DFT results

Task: estimate the DFT (PBEsol) result for As₂Zn (Pna2₁, orthorhombic) (carriers: holes, per-atom: 0.05).
Answer: superconducting critical temperature Tc at a hole concentration of 0.05 per atom 5.6 K, anisotropic Tc at a doping of 0.05 holes per atom 6.3 K, λep (hole-doped, 0.05 h⁺/atom) 0.74 and logarithmic average phonon frequency ω_log at 0.05 holes per atom 13.0 meV